Calculated properties

hexagonal perovskite Ru₂ZnBa₃O₉
functional: r2SCAN
net moment per formula unit: 0.00 μB

Mn₂BiNaO₆ [Ima2]
functional: PBE
total spin moment: 0.00 μB/formula unit

Ba2Ru3O9(OH) [P212121]
functional: r2SCAN
total spin moment: 3.00 μB per formula unit

Bi₂MnCr [Pnnm]
functional: r2SCAN
remark: another spin order may be lower
total spin moment: 6.99 μB per formula unit

Ga₂V₆H [I4/mmm]
functional: r2SCAN
net magnetic moment: 0.00 μB/formula unit

MgFe3Rh4 [Pmmm]
functional: r2SCAN
total magnetic moment per formula unit: 13.66 Bohr magnetons

GaFeNb [P6̄2m]
functional: r2SCAN
remark: the magnetic order is undecided
total magnetic moment per formula unit: 0.7 μB

Rh₂NiMgB [P4/mmm]
functional: r2SCAN
total magnetic moment per formula unit: 0.87 μB

AlSi [F-43m]
functional: r2SCAN
magnetic moment: 0.00 μB per formula unit

Nb₂SnO₇ [C2/c]
functional: r2SCAN
net moment per formula unit: 0.00 μB

Si₂BP [I4̄2d]
functional: r²SCANh
total magnetic moment: 0.00 μB/formula unit

LaY2Fe2Ni7 [C2]
functional: PBEsol
remark: another spin order may be lower
total magnetic moment: 5.75 μB/formula unit